First-principles data

tetragonal Fe-Co compound Fe3Co4 (I4/mmm, no. 139) was studied in r²SCAN, where its unit cell volume (14 atoms) equals 158.1 Å³. Within GGA-PBEsol, rhombohedral aluminum cobalt fluoride (AlCoF6) (R-3, no. 148) is found to have a conventional cell volume (hexagonal axes) of 277.2 Å³ and a number of formula units Z of 3. cubic Ru-Ni-Al compound Ru2NiAl (Fm-3m, no. 225) was studied in GGA-PBEsol, where its conventional cell volume (Z = 4) equals 201.4 Å³ and its volume per atom equals 12.59 Å³. Within r²SCAN, hexagonal KBa2SrTi2Ta2O12 (P63/mmc, no. 194) is found to have a cell volume (Z = 2) of 528.4 Å³.